Calculated properties

When ordered ZnSe0.5S0.5 in P3m1 is calculated with r2SCAN meta-GGA, the thermal pressure at 300 K (a) is 1.6 MPa/K, the thermal pressure at 300 K (b) is 1.6 MPa/K and the thermal pressure at 300 K (c) is 1.6 MPa/K.